Computed values

Conduction electrons in HgTe [F-43m, No. 216] was studied in r²SCAN + SOC (remark: The undoped crystal's own electrons and holes change the coefficient by 10 μV/K or more up to 10¹⁸ per cm³ at 300 K, up to 10¹⁹ at 600 K and up to 10¹⁹ at 900 K, and the second set's often at heavier doping and lower temperature too. Those values hang on the gap, and on giving electrons and holes the same relaxation time. r2SCAN can close a real gap. HSE06 gives these bands no gap), where its Seebeck coefficient at 300 K (doping 1e+18 per cm³) equals -65 μV/K, its Seebeck coefficient at 300 K (doping 1e+19 per cm³) equals -75 μV/K and its Seebeck coefficient at 300 K (doping 1e+20 per cm³) equals -25 μV/K.